DFT results

According to PBEsol, orthorhombic TiSnO4 in Pmma, No. 51 (2/2 superlattice) has an average κL at 300 K of 6.926 W/(m K) and a κl,avg (300 K, no isotope scattering) of 6.966 W/(m K). At the PET-OMat-S (machine-learned potential) level, tetragonal Mg2ZnO3 in P4/nmm, No. 129 (uniaxially strained by +1.5% along [100]) shows an average κL at 300 K of 8.173 W/(m K), a phonon thermal conductivity κph in the plane normal to c at 300 K of 8.983 W/(m K), a c-axis lattice thermal conductivity at 300 K of 6.552 W/(m K) and a κl,avg (300 K, no isotope scattering) of 8.322 W/(m K). At the PET-MAD-S 1.6+D3(BJ) (machine-learned potential) level, hexagonal LaAgO2 in P6_3/mmc, No. 194 shows an average κL at 300 K of 13.11 W/(m K), a phonon thermal conductivity κph in the plane normal to c at 300 K of 11.66 W/(m K), a c-axis lattice thermal conductivity at 300 K of 16.02 W/(m K) and a κl,avg (300 K, no isotope scattering) of 13.21 W/(m K). At the PET-OMAD-S+D3(BJ) (machine-learned potential) level, cubic boron monoarsenide in F-43m, No. 216 (uniaxially strained by -2% along [001]) shows an average κL at 300 K of 638.4 W/(m K), a phonon thermal conductivity κph in the plane normal to c at 300 K of 656.8 W/(m K), a c-axis lattice thermal conductivity at 300 K of 601.6 W/(m K) and a κl,avg (300 K, no isotope scattering) of 681.9 W/(m K). When BAs (zincblende, F-43m) is measured, the thermal conductivity is 1000 W/(m K) (single crystal, grown by CVT with NH4I). When unstrained BAs (zincblende, F-43m) is measured, the thermal conductivity is 1180 W/(m K) (single crystal, 298 K, isotopically pure 11B, highest of many spots, time-domain thermoreflectance) and the thermal conductivity is 1300 W/(m K) (single crystal, 298 K). At the PET-OMat-S+D3(BJ) (machine-learned potential) level, trigonal Li2TaNbO4 in P-3m1, No. 164 (2/2 superlattice) shows an average κL at 300 K of 19.17 W/(m K), a phonon thermal conductivity κph in the plane normal to c at 300 K of 27.33 W/(m K), a c-axis lattice thermal conductivity at 300 K of 2.863 W/(m K) and a κl,avg (300 K, no isotope scattering) of 19.40 W/(m K). According to PET-OMat-S (machine-learned potential), CuPt-ordered In0.5Al0.5P (under 1.5 GPa pressure) has an average κL at 300 K of 34.66 W/(m K), a phonon thermal conductivity κph in the plane normal to c at 300 K of 38.27 W/(m K), a c-axis lattice thermal conductivity at 300 K of 27.44 W/(m K) and a κl,avg (300 K, no isotope scattering) of 34.78 W/(m K). According to PET-MAD-S 1.6 (machine-learned potential), o-hafnium(IV) oxide in Pca2_1, No. 29 has an average κL at 300 K of 11.36 W/(m K) and a κl,avg (300 K, no isotope scattering) of 11.40 W/(m K). In the lab, HfO2 (phase not stated) shows a thermal conductivity of 1.1 W/(m K) (298 K). At the PET-OMAD-S (machine-learned potential) level, Ge in Pbam shows an average κL at 300 K of 14.37 W/(m K) and a κl,avg (300 K, no isotope scattering) of 15.14 W/(m K). When Ge (Fd-3m) is measured, the thermal conductivity is 59 W/(m K) (300 K).